{"formula": "Fr2RbTaPo4", "sg": "I-42m", "xc": "r2SCAN shifted to the HSE06 gap + SOC", "calculated onset–gap separation (E_onset − E_gap) [eV]": 0.02, "direct-transition absorption onset at α = 10 × 10⁴ cm⁻¹ [eV]": 2.06, "α at 589 nm (direct transitions only) [per μm]": 11, "ideal solar conversion efficiency of a 0.5 micron thick PV cell without phonon-assisted absorption [%]": 32.2}
{"formula": "Ba6PdSe5", "sg": "C2/m", "xc": "r2SCAN+rVV10 shifted to the HSE06 gap", "calculated onset–gap separation (E_onset − E_gap) [eV]": 0.11, "direct-transition absorption onset at α = 10 × 10⁴ cm⁻¹ [eV]": 2.29, "α at 589 nm (direct transitions only) [per μm]": 0.00, "ideal solar conversion efficiency of a 0.5 micron thick PV cell without phonon-assisted absorption [%]": 16.8}
{"formula": "LiInAs", "sg": "P-3m1", "xc": "r2SCAN shifted to the HSE06 gap", "calculated onset–gap separation (E_onset − E_gap) [eV]": 0.25, "direct-transition absorption onset at α = 10 × 10⁴ cm⁻¹ [eV]": 2.03, "α at 589 nm (direct transitions only) [per μm]": 12, "ideal solar conversion efficiency of a 0.5 micron thick PV cell without phonon-assisted absorption [%]": 9.9}
{"formula": "C4H4N6O2", "sg": "P21/c", "xc": "r2SCAN+rVV10 shifted to the HSE06 gap", "calculated onset–gap separation (E_onset − E_gap) [eV]": 0.05, "direct-transition absorption onset at α = 10 × 10⁴ cm⁻¹ [eV]": 4.59, "α at 589 nm (direct transitions only) [per μm]": 0.00, "ideal solar conversion efficiency of a 0.5 micron thick PV cell without phonon-assisted absorption [%]": 7.2}